First-principles data

formula	symmetry	case	theory	remark	result	measured
Ba2YMoO6	C2/m	-	r²SCAN+U shifted to the HSE06 gap	-	calculated optical absorption onset relative to E_g 1.85 eV; optical absorption edge at 10 μm⁻¹ (direct transitions only) 3.13 eV; direct absorption coefficient at 589 nm 0.28 per μm; ideal PCE at 0.5 μm absorber thickness (direct transitions only) 8.2 %	-
amorphous La2Si2O7	-	interstitial C, mean over sites	DFT-HSE06	this method missed its lab check; a learned potential made the glass	vertical (Franck–Condon) +1 → +2 transition level above the VBM 1.85 eV; E_CBM − ε_vert(+1→+2) 3.98 eV; vertical (Franck–Condon) +1 → 0 transition level above the VBM 5.31 eV; E_CBM − ε_vert(+1→0) 0.54 eV; vertical (Franck–Condon) 0 → +1 transition level above the VBM 1.23 eV; E_CBM − ε_vert(0→+1) 4.61 eV	-
ordered W0.5Mo0.5Se0.5S1.5	P3m1	temperature: 300	r²SCAN+rVV10	-	largest principal value of the lattice thermal conductivity tensor at 300 K from r²SCAN with van der Waals interactions 105.9 W m⁻¹ K⁻¹; directionally averaged lattice thermal conductivity κ_l at 300 K for a monoisotopic composition (Peierls–Boltzmann equation, r2SCAN) 86.86 W m⁻¹ K⁻¹; fractional four-phonon contribution to the inverse lifetime of heat-carrying phonons at 300 K from Boltzmann transport theory at the r2SCAN level 2.4 %; cutoff MFP giving half of the total lattice thermal conductivity at 300 K by the BTE with the r2SCAN meta-GGA 220.4 nm; κ_L along a at 300 K (BTE, r2SCAN) 105.85 W m⁻¹ K⁻¹; lattice thermal conductivity along the b axis at 300 K (BTE, r2SCAN) 105.85 W m⁻¹ K⁻¹	-
silver(I) sulfide	Pn-3m	-	r²SCAN+rVV10	-	enthalpy of formation 0.00 eV atom⁻¹	Ag2S (acanthite, P21/c): formation enthalpy = -32.6 kJ/mol (298.15 K)
CdAlSbTe	R3m	-	r²SCAN and r²SCAN+rVV10	-	largest linear electro-optic coefficient 3.84 pm/V; maximum electro-optic figure of merit n³r 104 pm/V; largest n³r divided by the dielectric constant along the field 9.22 pm/V	-
Al7BN8	Cm	neutral vacancy on the aluminum sublattice, Wyck. 4b, frac. coords. 0.34 0.24 0.17, Al-rich environment	DFT-r2SCAN	-	formation energy of the unrelaxed defect 9.62 eV; variation of the total magnetic moment 1 μB	-
AlBN2	Pmn21	+2% biaxial strain in the (100) plane	HSE06+BSE	-	binding energy of the lowest Q = 0 exciton 0.381 eV; n at 589 nm including e–h interaction 2.237	-
HfTi2PtN	P4/mmm	-	DFT-r2SCAN	-	N 2p PDOS per atom integrated over occupied states 4.1; normalized first moment of the occupied N 2p projected density of states about E_F -5.60 eV	-